Simulation summary

According to r2SCAN meta-GGA, Cu3AlSe4 [I-42m, tetragonal] has an absorption cross section per unit volume of a small sphere in water from 400 to 700 nm of 6.9 μm²/μm³ and an absorption cross section per unit volume of a small sphere in water from 700 to 1350 nm of 36 μm²/μm³.
According to r2SCAN meta-GGA, Ti6AlAs2 [P-62m, hexagonal] has an absorption cross section per unit volume of a small sphere in water from 400 to 700 nm of 15 μm²/μm³ and an absorption cross section per unit volume of a small sphere in water from 700 to 1350 nm of 3.9 μm²/μm³.